* PbHg$_{2}$Sn$_{3}$S$_{6}$ [#162]: HISS+SOC (remark: doubtful: it relaxed to a cell whose proportions differ from the given one's by over 8%) unit cell volume (12 atoms) 302.8 Å³, volume per atom 25.23 Å³
* CsCl-type RhGd: B3LYP unit cell volume (Z = 1) 42.92 Å³
* ZnCuZr$_{2}$ [#225]: r2SCAN unit cell volume (Z = 4) 286.1 Å³
* C$_{34}$H$_{16}$ [#14]: HSE06+D3 unit cell volume (Z = 2) 932.9 Å³